First-principles data

| Compound | Space group | Theory | L* | CIELAB a* (+ red, − green) | CIELAB b* (+ yellow, − blue) | C*$_{ab}$ |
|---|---|---|---|---|---|---|
| Y$_{5}$Ir$_{2}$Ag$_{2}$ | Cmce, No. 64 | DFT (r2SCAN) | 78 | 3 | 4 | 5 |